With r2SCAN meta-GGA, we obtain for HfZrSiGeSe8 (space group P2, No. 3) (2/2 superlattice) an average distance between Si and its 4 nearest neighbours of 2.325 angstrom and an average distance between Ge and its 4 nearest neighbours of 2.423 angstrom.